DFT results

MACE-MPA-0 (machine-learned potential) gives Mg3SSe2 (I-4m2) a conventional cell volume (Z = 2) of 310.2 Å³.
PET-OMat-S+D3(BJ) (machine-learned potential) predicts that ordered Al0.5Ga0.5SI (Pc) has a conventional cell volume (12 atoms) of 345.8 Å³ and a volume per atom of 28.82 Å³.
SCAN predicts that Rh4P4Se3S (R3) has a conventional cell volume (hexagonal axes) of 574.3 Å³, a number of formula units Z of 3 and a volume per atom of 15.95 Å³.
DFT (LDA) gives SnGe2S3Se3 (P31m) a conventional cell volume of 190.6 Å³ and a number of formula units Z of 1.
PET-MAD-S 1.6 (machine-learned potential) predicts that Bi7As (R3m) has a conventional cell volume (hexagonal axes) of 842.8 Å³ and a number of atoms in the cell of 24.
DFT (LDA) predicts that RuRh2Pt (I-4m2) has a conventional cell volume (Z = 2) of 108.7 Å³ and a volume per atom of 13.59 Å³.
DFT-PBE gives ZnSnN2 (Ima2) a conventional cell volume (32 atoms) of 448.2 Å³.
DFT (LDA) gives CuHFCl (R3m) a conventional cell volume (hexagonal axes) of 184.9 Å³ and a number of formula units Z of 3.
HSE06+D3(BJ) gives Ga6Te2Se3S (P3m1) a conventional cell volume of 296.2 Å³ and a number of atoms in the cell of 12.
r2SCAN+U+rVV10 predicts that Tl2MnCl5 (Cm) has a conventional cell volume (Z = 2) of 453.8 Å³.
DFT-r2SCAN predicts that B2 ScAg (Pm-3m) has a conventional cell volume of 39.86 Å³ and a number of formula units Z of 1.
DFT-PBEsol predicts that Zr4CN3 (Pm-3m) has a conventional cell volume (8 atoms) of 96.26 Å³ and a volume per atom of 12.03 Å³.